First-principles data

formula, space group, theory, result
ordered Ba0.5Ca0.5Cu, Amm2, DFT-r2SCAN, formation energy relative to the convex hull 65 meV/atom; cohesive energy (E_coh) 3.00 eV atom⁻¹; density of states at the Fermi level 0.68 per eV per atom; Sommerfeld constant without mass enhancement 3.18 mJ/(mol K²); theoretical density 4.43 g/cm3
CaLaIr2Al intermetallic, Imm2, DFT-r2SCAN, formation energy relative to the convex hull 0.0 meV/atom; cohesive energy (E_coh) 5.56 eV atom⁻¹; density of states at the Fermi level 0.54 per eV per atom; Sommerfeld constant without mass enhancement 6.30 mJ/(mol K²); theoretical density 9.18 g/cm3; SOC-corrected formation energy -0.775 eV atom⁻¹
Ge2S3Sb, P2_1/m, r²SCAN+rVV10, phonon entropy Sph(50 K) 31.2 J/(mol K); phonon entropy Sph(100 K) 79.2 J/(mol K); phonon entropy Sph(200 K) 156.6 J/(mol K); phonon entropy Sph(298 K) 210.0 J/(mol K); phonon entropy Sph(600 K) 310.8 J/(mol K); phonon entropy Sph(1000 K) 386.4 J/(mol K)
delafossite CoCuO2, R-3m, r²SCAN+U, phonon entropy Sph(50 K) 4.0 J/(mol K); phonon entropy Sph(100 K) 16.0 J/(mol K); phonon entropy Sph(200 K) 42.0 J/(mol K); phonon entropy Sph(298 K) 66.4 J/(mol K); phonon entropy Sph(600 K) 123.6 J/(mol K); phonon entropy Sph(1000 K) 171.6 J/(mol K)